r²SCAN+U+rVV10 run on CsSrCo2Br8 (P-1) finished: calculated bandgap = 0.37 eV
r²SCAN+U+rVV10 run on Li6CrI8 (I4/mmm) finished: nearest-neighbour Cr–I distance = 2.80 Å, nearest-neighbour Li–I distance = 2.95 Å
r²SCAN and r²SCAN+rVV10 run on ordered Mg0.5Cd0.5Se (P3m1) finished: ordinary index of refraction n_o (E ⊥ c) = 2.271, n (E ∥ c) = 2.273
r2SCAN run on Y2BiTe (R-3m), I substituting for Te (I_Te), 1-in-7 replacement finished: a = 4.435 Å, cell parameter along the c axis = 21.60 Å, average nearest-neighbor distance at the 6-coordinate dopant site = 3.323 Å, relative change in volume per atom = 0.568 %
r2SCAN run on Pb4O(BO3)(PO4) (P21/c) finished: 3p orbital population per P atom (occupied states) = 1.1, VBM-referenced center of mass of the occupied P 3p partial DOS = -5.16 eV, 2p orbital population per O atom (occupied states) = 5.0, VBM-referenced center of mass of the occupied O 2p partial DOS = -2.86 eV
r2SCAN run on La2NiIr4Ge3 (P-4m2) finished: magnitude of the Ni spin magnetic moment with spin-orbit coupling = 0.51 Bohr magnetons
r2SCAN run on C15 CaPd2 (1 1 1) (Fd-3m), Pd-terminated, with Ca beneath and, on the other side, Ca-terminated, with 3 Pd beneath finished: mean surface energy γ = 1.27 J m-2, tensile surface stress averaged over both faces and all in-plane directions = 2.1 N/m
r2SCAN run on LiIrIn2 (Fm-3m) finished: Bader volume averaged over Li sites = 3.4 Å^3, Bader volume averaged over Ir sites = 25.8 Å^3, Bader volume averaged over In sites = 19.4 Å^3
r2SCAN run on Zr2NiOsBi2 (I-42d) finished: nearest-neighbour Ni–Bi distance = 2.71 Å, nearest-neighbour Zr–Os distance = 2.74 Å
r²SCAN with spin–orbit coupling run on VCo2Pt6 (Fmmm) finished: magnetocrystalline anisotropy constant = 3.19 MJ/m³, E_MAE = 0.85 meV per magnetic atom, μ₀H_a = 22 T, magnetic hardness parameter √(K/(μ₀M_s²)) = 5.49, BH_max limit = 26 kJ/m³, spin magnetization μ₀M = 0.36 T
r2SCAN run on Ba2PaZrO6 (P4/mmm) finished: net spin moment = 0.08 μB/atom
r²SCAN+rVV10 and r²SCAN run on Ba3SeS2 (Immm) finished: Fröhlich α (holes) = 2.90, hole polaron stabilization energy = 85 meV, mean LO phonon frequency ω_LO = 28 meV
r²SCAN+rVV10 run on SnO2(100) on a SrTe(100) substrate finished: interfacial work of separation = 1.04 J m-2, minimum atom–atom distance between film and substrate = 2.36 Å, interfacial dipole shift = 1.99 eV
r²SCAN+rVV10 with HSE06 band edges run on InAsSe3 (Cmc21), Se vacancy (V_Se), at (0, 0.08, 0.34) on Wyckoff site 4a, growth optimized to form this defect (remark: further charges may be stable) finished: formation energy with the Fermi level at midgap = 1.31 eV
HSE06 run on cubic strontium stannate (Pm-3m) finished: calculated bandgap = 3.15 eV; vs experimental value: SrSnO3 (perovskite, Pnma): optical gap = 4.06 eV
r2SCAN run on ScVCu4Zn2 (P4/mmm) finished: paramagnetic Curie temperature θ_p = -703 K
r2SCAN run on HfGe on ZnO(0001) finished: interfacial energy γ = -3.26 J m-2
r²SCAN+U run on MnP2O6 (manganese(II) metaphosphate) (C2/c) finished: energy offset ΔE to the next same-spin valence band = 0.00 eV
r²SCAN+rVV10 run on Rb4LiCe3Se8 (R-3m) finished: density of states at the Fermi level = 0.92 per eV per atom
r2SCAN run on Sr2Zn4AlSn3 (P-4m2) finished: avg. Im ε_inter for λ from 800 to 2500 nm = 16
MACE-MPA-0 (machine-learned potential) run on Zr2BiSb3 (Fmm2) finished: incompressibility = 82 GPa
r²SCAN+rVV10 run on TlCr2Te4 (R-3m) finished: magnitude of the Cr spin magnetic moment with spin-orbit coupling = 3.18 Bohr magnetons, magnitude of the Te spin magnetic moment with spin-orbit coupling = 0.17 Bohr magnetons
r2SCAN run on ScC (scandium monocarbide) (Pnma), (1 1 1) surface finished: workfunction = 2.99 eV
GW (G₀W₀@HSE06) run on Ti3RuO8 (Immm) finished: calculated bandgap = 1.58 eV
r2SCAN run on Au6In (R-3) finished: small-sphere absorption in water over the 400–700 nm range = 28 μm²/μm³, small-sphere absorption in water over the 700–1350 nm range = 1.5 μm²/μm³
r2SCAN run on La10Sn3P3 (P-62m) finished: CIELAB lightness L* = 72, CIELAB a* (+ red, − green) = 3, yellowness (b*) = 1, metric chroma C*_ab = 3
r²SCAN+U run on Fe15O16 (C2/m) finished: magnetization = 0.071 T
r²SCAN+rVV10 run on RbLuCdTe3 (0 1 0) (Cmcm) finished: VBM depth below vacuum = 3.18 eV
r²SCAN+rVV10 run on TlTe (I4/mcm) finished: avg. Im ε_inter for λ from 800 to 2500 nm = 14
r2SCAN run on WMo2Si6 (C222) finished: single-crystal elastic constant C44 = 156 GPa, single-crystal elastic constant C55 = 157 GPa, single-crystal elastic constant C66 = 186 GPa
HSE06 run on CaIrGaSn (Cmc21), at 1 GPa finished: atomic volume = 20.4 A^3/atom
HSE06 run on TiAu4 (I4/m), +2% biaxial strain in the (001) plane (remark: doubtful: the average over energy may be far from the value at the Fermi level itself, and can even change the other way) finished: DOS within ~0.2 eV of E_F = 0.254 states/eV per atom